According to r²SCAN, La6RuPt3 (P21/c) has an electron occupation of the 5d subshell per platinum atom of 8.9 and a centroid of the occupied Pt 5d PDOS (E_F = 0) of -3.52 eV.

At the r²SCAN level, Ni3Zn2Ge (Cmmm) shows an electron occupation of the 3d subshell per nickel atom of 9.0, a centroid of the occupied Ni 3d PDOS (E_F = 0) of -2.04 eV, an electron occupation of the 3d subshell per zinc atom of 10, a centroid of the occupied Zn 3d PDOS (E_F = 0) of -7.58 eV, an electron occupation of the 4s subshell per germanium atom of 1.5 and a centroid of the occupied Ge 4s PDOS (E_F = 0) of -10.01 eV.

According to r2SCAN+rVV10, C19H20O (Cmc21) has an electron occupation of the 2p subshell per carbon atom of 2.9, a DOS-weighted average of E − E_VBM over occupied C 2p states of -4.40 eV, an electron occupation of the 1s subshell per hydrogen atom of 0.7, a DOS-weighted average of E − E_VBM over occupied H 1s states of -4.83 eV, an electron occupation of the 2p subshell per oxygen atom of 4.6 and a DOS-weighted average of E − E_VBM over occupied O 2p states of -3.48 eV.

At the r²SCAN level, Ta3NbAu (P-1) shows an electron occupation of the 5d subshell per tantalum atom of 4.0, a centroid of the occupied Ta 5d PDOS (E_F = 0) of -1.97 eV, an electron occupation of the 4d subshell per niobium atom of 4.3, a centroid of the occupied Nb 4d PDOS (E_F = 0) of -1.98 eV, an electron occupation of the 5d subshell per gold atom of 9.4 and a centroid of the occupied Au 5d PDOS (E_F = 0) of -5.58 eV.

According to r²SCAN, TmCoIn5 (P4/mmm) has an electron occupation of the 5p subshell per indium atom of 2.0 and a centroid of the occupied In 5p PDOS (E_F = 0) of -3.52 eV.

According to r²SCAN, SrAgSi2 (Cmcm) has an electron occupation of the 4d subshell per silver atom of 9.8, a centroid of the occupied Ag 4d PDOS (E_F = 0) of -5.30 eV, an electron occupation of the 3p subshell per silicon atom of 3.4 and a centroid of the occupied Si 3p PDOS (E_F = 0) of -3.05 eV.

At the r²SCAN level, Ag2PbTiF8 (P2/m) shows an electron occupation of the 3d subshell per titanium atom of 1.7, a DOS-weighted average of E − E_VBM over occupied Ti 3d states of -5.74 eV, an electron occupation of the 2p subshell per fluorine atom of 5.6 and a DOS-weighted average of E − E_VBM over occupied F 2p states of -4.34 eV.

At the r2SCAN+rVV10 level, Ba6AsTe2I3 (C2/m) shows an electron occupation of the 5s subshell per tellurium atom of 1.8, a centroid of the occupied Te 5s PDOS (E_F = 0) of -11.80 eV, an electron occupation of the 5p subshell per tellurium atom of 5.4, a centroid of the occupied Te 5p PDOS (E_F = 0) of -3.56 eV, an electron occupation of the 5p subshell per iodine atom of 5.7 and a centroid of the occupied I 5p PDOS (E_F = 0) of -5.53 eV.

At the r2SCAN+rVV10 level, Sn3Bi2Sb6 (R-3m) shows an electron occupation of the 5s subshell per tin atom of 1.7, a centroid of the occupied Sn 5s PDOS (E_F = 0) of -6.84 eV, an electron occupation of the 5p subshell per tin atom of 2.2, a centroid of the occupied Sn 5p PDOS (E_F = 0) of -3.61 eV, an electron occupation of the 6s subshell per bismuth atom of 1.9 and a centroid of the occupied Bi 6s PDOS (E_F = 0) of -11.03 eV.

According to r²SCAN, beta-magnesium sulfate has an electron occupation of the 3p subshell per sulfur atom of 1.2, a DOS-weighted average of E − E_VBM over occupied S 3p states of -6.13 eV, an electron occupation of the 2p subshell per oxygen atom of 5.0 and a DOS-weighted average of E − E_VBM over occupied O 2p states of -2.84 eV.

At the r²SCAN level, BaMg4AuZn2 (R-3m) shows an electron occupation of the 5p subshell per barium atom of 6.0, a centroid of the occupied Ba 5p PDOS (E_F = 0) of -14.05 eV, an electron occupation of the 5d subshell per gold atom of 9.8, a centroid of the occupied Au 5d PDOS (E_F = 0) of -5.19 eV, an electron occupation of the 3d subshell per zinc atom of 10 and a centroid of the occupied Zn 3d PDOS (E_F = 0) of -7.34 eV.

According to r2SCAN+U, Na2Cu(SO4)2·6H2O (P21/c) has an electron occupation of the 3d subshell per copper atom of 9.2, a DOS-weighted average of E − E_VBM over occupied Cu 3d states of -2.92 eV, an electron occupation of the 1s subshell per hydrogen atom of 0.4, a DOS-weighted average of E − E_VBM over occupied H 1s states of -7.03 eV, an electron occupation of the 3p subshell per sulfur atom of 1.2 and a DOS-weighted average of E − E_VBM over occupied S 3p states of -5.87 eV.